## orthorhombic NiSi$_{2}$P$_{3}$ [Cmc2$_{1}$, orthorhombic]
r2SCAN results
net spin moment: 0.0 μB per atom

## hexagonal caesium chloride [P6$_{3}$/mmc, hexagonal]
PBE results
total energy with respect to the CsCl structure type: -10.15 meV/atom